Within r²SCAN, VWCN [P3m1, trigonal] is found to have a D(E) averaged from about 0.2 eV below to about 0.2 eV above E$_F$ of 0.165 states/eV per atom, a ⟨v$_F$⟩ of 2.953 10⁵ m/s, an isotropically averaged Drude plasma energy of 1.949 eV, an intraband plasma frequency ω$_p$ (E ∥ ab) of 2.009 eV, an intraband plasma frequency ω$_p$ (E ∥ c) of 1.825 eV and a ρ × λ (directional average) of 40.60 10⁻¹⁶ Ω m².
Within optB88-vdW, RhCuAl$_4$ [I422, tetragonal] is found to have a mean atomic volume of 15.6 Å3/atom.
Within r²SCAN, B2 SmRh is found to have a crystal density of 9.98 g/cm³, an energy relative to competing phases of 12 meV/atom and a density of states at the Fermi level of 0.58 per eV per atom.
Within r2SCAN+rVV10, Sr$_3$VN$_3$ [Cmcm, orthorhombic] is found to have a crystal density of 4.57 g/cm³, an energy relative to competing phases of 62 meV/atom and an E$_{coh}$ per atom of 4.74 eV/atom.